Computed values

[DFT-PBEsol] AgPt3Cu2Al2 (space group Fmmm): unit cell volume (32 atoms) = 443.2 Å³, volume per atom = 13.85 Å³
[DFT (LDA)] Tl3BrI2 (space group P4/mmm, tetragonal): unit cell volume (6 atoms) = 195.1 Å³
[r²SCAN+rVV10] Bi3Te2S2 (space group C2/m, monoclinic): unit cell volume (Z = 2) = 449.7 Å³
[rVV10] TlBiS2 (thallium bismuth sulfide) (space group R-3m, rhombohedral): unit cell volume (hexagonal axes, Z = 3) = 335.0 Å³
[r²SCAN+rVV10] HgCd7Te8 (space group F-43m): conventional cell volume (64 atoms) = 2216 Å³
[DFT-r2SCAN] LaGa6 (space group Pm-3m): volume of the conventional unit cell (7 atoms) = 196.8 Å³, volume per atom = 28.11 Å³
[SOGGA] TiVN (space group P3m1): unit cell volume = 33.10 Å³, number of atoms in the cell = 3
[MACE-MPA-0 (machine-learned potential)] Co2Cu (space group P4/mmm, tetragonal): unit cell volume (3 atoms) = 41.73 Å³, volume per atom = 13.91 Å³
[r²SCAN+rVV10] cubic perovskite YPd3B: unit-cell volume (Z = 1) = 78.15 Å³, volume per atom = 15.63 Å³
[DFT-r2SCAN] KB2AsO6 (space group Cc, monoclinic): cell volume (Z = 4) = 433.2 Å³
[DFT-r2SCAN] Ba2Pd6AuSb (space group C2/m, monoclinic): unit cell volume (Z = 2) = 464.6 Å³, volume per atom = 23.23 Å³
[DFT-r2SCAN] Li3VO4 (lithium orthovanadate) (space group C2/m, monoclinic): unit cell volume (16 atoms) = 131.7 Å³
[DFT-r2SCAN] VW3Mo2 (space group Cmmm, orthorhombic): unit cell volume = 369.1 Å³, number of formula units Z = 4, volume per atom = 15.38 Å³
[revTPSS] lanthanum hafnium oxide pyrochlore: cell volume V = 1250 Å³, number of atoms in the cell = 88, volume per atom = 14.21 Å³
[BLYP] TlAgTe2 (space group I-4m2, tetragonal): conventional cell volume = 274.9 Å³, number of atoms in the cell = 8, volume per atom = 34.36 Å³
[EAM (force field)] MgZrTa (space group Cmme, orthorhombic): unit cell volume (12 atoms) = 249.0 Å³
[MACE-MPA-0+D3(BJ) (machine-learned potential)] Be2MgZn2O5 (space group Cm, monoclinic): unit-cell volume (20 atoms) = 193.6 Å³
[DFT-PBEsol] Pt3HgIn2 (space group P4/mmm, tetragonal): unit cell volume = 104.2 Å³, number of formula units Z = 1
[DFT-r2SCAN] Hf3CN2 (space group P-3m1, trigonal): conventional cell volume = 71.52 Å³, number of formula units Z = 1, volume per atom = 11.92 Å³
[DFT-r2SCAN] Be2VO3F3 (space group C2, monoclinic): unit cell volume (36 atoms) = 518.4 Å³
[DFT-r2SCAN] ScNiSi2 (space group Cmcm, orthorhombic): volume of the conventional unit cell = 235.4 Å³, number of formula units Z = 4
[PET-OMat-S (machine-learned potential)] SrInP (space group P4/nmm, tetragonal): cell volume V = 177.6 Å³, number of formula units Z = 2
[PET-OMat-S (machine-learned potential)] TlAsF6 (thallium hexafluoroarsenate) (space group R-3, rhombohedral): volume of the unit cell (hexagonal axes) = 403.9 Å³, number of formula units Z = 3
[MACE-MPA-0 (machine-learned potential)] cubic diamond (carbon): volume of the conventional unit cell (8 atoms) = 45.80 Å³